Computed values

DFT (r2SCAN) predicts that LaPt3Cu2 in P6/mmm has a N(E_F) of 0.43 per eV per atom.

DFT (r2SCAN) gives Li5AlS4 in P21/m a specific heat c_v at 298 K of 1.12 kJ/(kg K).

DFT (r2SCAN) predicts that Ba5CaMg3 in P63/mcm has a principal EFG component V_zz at the Ca site of -1.20 ×10²¹ V/m², a Ca quadrupolar asymmetry parameter η_Q of 0.27, a magnitude of C_Q(Ca) of 1.19 MHz, a highest Ca NQR frequency of 0.252 MHz, a principal EFG component V_zz at the Mg site of -0.42 ×10²¹ V/m² and a Mg quadrupolar asymmetry parameter η_Q of 0.25.

r2SCAN+U gives CrHfNbO6 in P42nm (remark: without LO-TO splitting) a highest Γ-point phonon frequency of 818 1/cm.